Calculated properties

Pt5Cu [Cmmm] by r²SCAN => density of states at the Fermi energy including spin-orbit interaction 0.91 per eV per atom, SOC-corrected cohesive energy 5.03 eV/atom
LaRh3Sb [Imma] by r²SCAN => density of states at the Fermi energy including spin-orbit interaction 0.46 per eV per atom
AcMg6In2 [P4/mmm] by r²SCAN => density of states at the Fermi energy including spin-orbit interaction 0.34 per eV per atom
tetragonal NpNi2Ge2 [I4/mmm, tetragonal] by r²SCAN => density of states at the Fermi energy including spin-orbit interaction 0.75 per eV per atom
ScPt7 [Fm-3m] by r²SCAN => density of states at the Fermi energy including spin-orbit interaction 0.97 per eV per atom, SOC-corrected cohesive energy 5.54 eV/atom
ScHf2Fe4Ge4 [Immm] by r²SCAN => density of states at the Fermi energy including spin-orbit interaction 0.44 per eV per atom
tetragonal VIr2Zn [P4/mmm, tetragonal] by r²SCAN => density of states at the Fermi energy including spin-orbit interaction 0.57 per eV per atom, SOC-corrected cohesive energy 5.18 eV/atom
tetragonal Ca2MgAu4Al3 [P-4m2, tetragonal] by r²SCAN => density of states at the Fermi energy including spin-orbit interaction 0.46 per eV per atom
tetragonal Mg2Pt4Cu2B [I4/mmm, tetragonal] by r²SCAN => density of states at the Fermi energy including spin-orbit interaction 0.23 per eV per atom, SOC-corrected cohesive energy 4.80 eV/atom
tetragonal LaPtAs [I41md, tetragonal] by r²SCAN => density of states at the Fermi energy including spin-orbit interaction 0.41 per eV per atom
rhombohedral Li3CrU3S8 [R-3m, rhombohedral] by r²SCAN => density of states at the Fermi energy including spin-orbit interaction 0.22 per eV per atom
Sc8GaSn2 [C2/m] by r²SCAN => density of states at the Fermi energy including spin-orbit interaction 0.87 per eV per atom
Sr5LaTe6 [C2/m] by r2SCAN+rVV10 => density of states at the Fermi energy including spin-orbit interaction 0.25 per eV per atom
orthorhombic Sc2HfCo [Cmcm, orthorhombic] by r²SCAN => density of states at the Fermi energy including spin-orbit interaction 0.68 per eV per atom, SOC-corrected cohesive energy 4.79 eV/atom
cubic ScNi4Sn [F-43m, cubic] by r²SCAN => density of states at the Fermi energy including spin-orbit interaction 0.73 per eV per atom
monoclinic Cs2At2Cl5 [C2/m, monoclinic] by r2SCAN+rVV10 => density of states at the Fermi energy including spin-orbit interaction 0.25 per eV per atom
cubic TaFe4In [F-43m, cubic] by r²SCAN => density of states at the Fermi energy including spin-orbit interaction 0.39 per eV per atom
monoclinic YAu4Ga [P2/m, monoclinic] by r²SCAN => density of states at the Fermi energy including spin-orbit interaction 0.34 per eV per atom
rhombohedral K2AcNp3O12 [R-3m, rhombohedral] by r²SCAN => density of states at the Fermi energy including spin-orbit interaction 0.71 per eV per atom
SrCa3Au2 [Pmc21] by r²SCAN => density of states at the Fermi energy including spin-orbit interaction 0.71 per eV per atom
orthorhombic RbHgTe [Imm2, orthorhombic] by r2SCAN+rVV10 => density of states at the Fermi energy including spin-orbit interaction 0.016 per eV per atom
Hf3Pd2PtAl3 [P-6] by r²SCAN => density of states at the Fermi energy including spin-orbit interaction 0.45 per eV per atom
orthorhombic ScHfGa4 [Immm, orthorhombic] by r²SCAN => density of states at the Fermi energy including spin-orbit interaction 0.27 per eV per atom
Ti6AuBi2 [P-62m] by r²SCAN => density of states at the Fermi energy including spin-orbit interaction 0.82 per eV per atom